Simulation summary

Cs₂KZrCl₆ (Fm3̄m) by r2SCAN+rVV10 → distance to the convex hull 42 meV atom⁻¹, cohesive energy of the solid 3.91 eV/atom, ρ_calc 3.11 g/cm^3
Cs₃Sc₂USe₆ (C2/m) by r2SCAN+rVV10 → distance to the convex hull 13 meV atom⁻¹, cohesive energy of the solid 4.52 eV/atom, ρ_calc 5.45 g/cm^3, DFT+SOC formation energy -1.765 eV/atom
C₃H₁₂BiCl₃N₆S₃ (Cc) by r2SCAN+rVV10 → distance to the convex hull 79 meV atom⁻¹, cohesive energy of the solid 3.84 eV/atom, ρ_calc 2.42 g/cm^3, DFT+SOC formation energy -0.406 eV/atom
CsK₂BSe₃ (Pmmn) by r2SCAN+rVV10 → distance to the convex hull 53 meV atom⁻¹, cohesive energy of the solid 3.48 eV/atom, ρ_calc 3.14 g/cm^3
Rb₂VI₂Cl₄ (I4/mmm) by r2SCAN+U+rVV10 → distance to the convex hull 104 meV atom⁻¹, ρ_calc 3.66 g/cm^3, DFT+SOC formation energy -1.497 eV/atom
MnSn₂SbTe₅ (Cmc2₁) by r2SCAN+rVV10 → distance to the convex hull 77 meV atom⁻¹, cohesive energy of the solid 3.07 eV/atom, ρ_calc 6.25 g/cm^3, DFT+SOC formation energy -0.209 eV/atom
CaCm₂Te₄ (P2/m) by r2SCAN+rVV10 → distance to the convex hull 39 meV atom⁻¹, cohesive energy of the solid 4.56 eV/atom, ρ_calc 7.02 g/cm^3, total magnetic moment 0.00 μB per formula unit, DFT+SOC formation energy -1.606 eV/atom
C10H10O4 (P-1) by r2SCAN+rVV10 → distance to the convex hull 177 meV atom⁻¹, cohesive energy of the solid 5.04 eV/atom, ρ_calc 1.50 g/cm^3
Na₄CuO₃ (Cc) by r2SCAN+U → distance to the convex hull 28 meV atom⁻¹, ρ_calc 2.93 g/cm^3
MgTe₃O₈ (C2/c) by r2SCAN meta-GGA → distance to the convex hull 50 meV atom⁻¹, cohesive energy of the solid 3.97 eV/atom, ρ_calc 5.96 g/cm^3, DFT+SOC formation energy -1.349 eV/atom
NaUNpS₄ (Imma) by r2SCAN+rVV10 → distance to the convex hull 93 meV atom⁻¹, cohesive energy of the solid 5.28 eV/atom, ρ_calc 5.33 g/cm^3, DFT+SOC formation energy -1.777 eV/atom
SrNi(SeO₄)₂ (R3̄) by r2SCAN+U → distance to the convex hull 48 meV atom⁻¹, ρ_calc 4.72 g/cm^3
scheelite-type NaLaMo₂O₈ (I4̄) by r2SCAN meta-GGA → distance to the convex hull 0.0 meV atom⁻¹, cohesive energy of the solid 5.88 eV/atom, ρ_calc 4.83 g/cm^3; vs measured: NaLaMo2O8 (scheelite, I41/a): density = 4.79 g/cm³ (single crystal)
Ba₄RuIr₂O₁₀ (Cmc2₁) by r2SCAN meta-GGA → distance to the convex hull 0.0 meV atom⁻¹, cohesive energy of the solid 5.41 eV/atom, ρ_calc 7.83 g/cm^3, DFT+SOC formation energy -2.057 eV/atom
Ag2SnTe2S (Cmc21) by r2SCAN+rVV10 → distance to the convex hull 72 meV atom⁻¹, cohesive energy of the solid 3.14 eV/atom, ρ_calc 5.82 g/cm^3, DFT+SOC formation energy -0.154 eV/atom
CsMgAcF₆ (Imma) by r2SCAN meta-GGA → distance to the convex hull 77 meV atom⁻¹, cohesive energy of the solid 5.15 eV/atom, ρ_calc 5.10 g/cm^3, DFT+SOC formation energy -3.902 eV/atom
Cs₂BaCo₂O₆ (C2/m) by r2SCAN+U → distance to the convex hull 148 meV atom⁻¹, ρ_calc 4.29 g/cm^3
C15H10CsNO4 (P21) by r2SCAN+rVV10 → distance to the convex hull 161 meV atom⁻¹, cohesive energy of the solid 5.39 eV/atom, ρ_calc 2.13 g/cm^3
Cs2Np3O8(SeO3)2 (P-1) by r2SCAN+U → distance to the convex hull 0.0 meV atom⁻¹, ρ_calc 5.53 g/cm^3
MnTaNbO6 (P21212) by r2SCAN+U → distance to the convex hull 0.0 meV atom⁻¹, ρ_calc 6.63 g/cm^3, DFT+SOC formation energy -2.930 eV/atom
Na₃Ca₂TaO₆ (C2/m) by r2SCAN meta-GGA → distance to the convex hull 8 meV atom⁻¹, cohesive energy of the solid 5.46 eV/atom, ρ_calc 4.61 g/cm^3, DFT+SOC formation energy -2.762 eV/atom
LuBi2O4Br (P4/mmm) by r2SCAN meta-GGA → distance to the convex hull 0.0 meV atom⁻¹, cohesive energy of the solid 4.85 eV/atom, ρ_calc 8.94 g/cm^3, DFT+SOC formation energy -2.035 eV/atom
Tl₂Cu₂MnBr₆ (C2/m) by r2SCAN+U+rVV10 → distance to the convex hull 69 meV atom⁻¹, ρ_calc 5.79 g/cm^3, DFT+SOC formation energy -0.728 eV/atom
Tl2ZnSiTe4 (I-42m) by r2SCAN+rVV10 → distance to the convex hull 0.0 meV atom⁻¹, cohesive energy of the solid 3.00 eV/atom, ρ_calc 6.95 g/cm^3, DFT+SOC formation energy -0.304 eV/atom
Rb₃YNb₂O₈ (P3̄m1) by r2SCAN meta-GGA → distance to the convex hull 0.0 meV atom⁻¹, cohesive energy of the solid 5.83 eV/atom, ρ_calc 4.18 g/cm^3
PbBiSbO₆ (P3̄1c) by r2SCAN meta-GGA → distance to the convex hull 37 meV atom⁻¹, cohesive energy of the solid 4.04 eV/atom, ρ_calc 8.20 g/cm^3, DFT+SOC formation energy -1.203 eV/atom
LiMnGe₂O₆ (C2/c) by r2SCAN+U → distance to the convex hull 26 meV atom⁻¹, ρ_calc 4.47 g/cm^3
HgGa₄As₄Se (R3m) by r2SCAN+rVV10 → distance to the convex hull 17 meV atom⁻¹, cohesive energy of the solid 3.18 eV/atom, ρ_calc 6.05 g/cm^3, DFT+SOC formation energy -0.399 eV/atom
Cd2ZnO3 (Imm2) by r2SCAN meta-GGA → distance to the convex hull 77 meV atom⁻¹, cohesive energy of the solid 3.33 eV/atom, ρ_calc 6.40 g/cm^3
Ba₂Ca₂Sb₂Se (I4/mmm) by r2SCAN+rVV10 → distance to the convex hull 75 meV atom⁻¹, cohesive energy of the solid 3.98 eV/atom, ρ_calc 4.38 g/cm^3, DFT+SOC formation energy -1.524 eV/atom
Ba₂PbWO₆ (C2/m) by r2SCAN meta-GGA → distance to the convex hull 62 meV atom⁻¹, cohesive energy of the solid 5.74 eV/atom, ρ_calc 7.83 g/cm^3, DFT+SOC formation energy -2.511 eV/atom
Ni₅(Se₂O₅)₂(HSeO₃)₂Cl₄ (C2/c) by r2SCAN+U → distance to the convex hull 0.0 meV atom⁻¹, ρ_calc 3.75 g/cm^3